Calculated properties

crystal, space group, system, method, result
Fe3Zn13, Amm2, -, DFT (r2SCAN), E_above_hull 28 meV/atom; cohesive energy Ec 2.06 eV per atom; DOS at EF 0.36 per eV per atom; bare Sommerfeld coefficient 13.6 mJ/(mol K²); ρ_calc 7.83 g cm⁻³
Nb2MoO6, "Pbcn, orthorhombic", -, "PET-MAD, harmonic, on a structure that the potential relaxed and DFT didn't", "ω_upper/ω_lower of the lowest phonon gap (MLIP, 1 if none) 1.02; EZP (ML potential) 63.2 meV/atom; vibrational entropy at 298 K from a machine-learning potential 173.7 J/(mol K)"
Hg2CuTi-type Ti2CoGa, -, -, PBEsol+DMFT, electronic specific heat coefficient 42.92 mJ/(mol K²)
Ca2Co2SiN, "Immm, orthorhombic", "(010) biaxial strain, ε = -1.5%", PBEsol+DMFT, electronic specific heat coefficient 11.034 mJ/(mol K²)
BiCrOsO6, "P-31c, trigonal", -, r²SCAN+U, E_above_hull 24 meV/atom; DOS at EF 0.29 per eV per atom; bare Sommerfeld coefficient 6.21 mJ/(mol K²); ρ_calc 8.11 g cm⁻³; ΔHf (incl. SOC) -1.531 eV per atom
Hf4Ni2SbP, "Pm, monoclinic", -, DFT (r2SCAN), E_above_hull 47 meV/atom; cohesive energy Ec 5.85 eV per atom; DOS at EF 0.61 per eV per atom; bare Sommerfeld coefficient 11.52 mJ/(mol K²); ρ_calc 11.59 g cm⁻³; ΔHf (incl. SOC) -0.768 eV per atom
Hf2MnAu, "P4/mmm, tetragonal", -, DFT (r2SCAN), E_above_hull 91 meV/atom; cohesive energy Ec 5.14 eV per atom; DOS at EF 0.58 per eV per atom; bare Sommerfeld coefficient 5.48 mJ/(mol K²); ρ_calc 13.66 g cm⁻³; ΔHf (incl. SOC) -0.321 eV per atom
Y2Zr5Ir3, Cmc21, -, DFT (r2SCAN), E_above_hull 38 meV/atom; cohesive energy Ec 6.50 eV per atom; DOS at EF 0.96 per eV per atom; bare Sommerfeld coefficient 22.6 mJ/(mol K²); ρ_calc 9.18 g cm⁻³; ΔHf (incl. SOC) -0.692 eV per atom